Na3LiWO5 in P-1, (102) face / r2SCAN / E_surf: 0.58 J/m2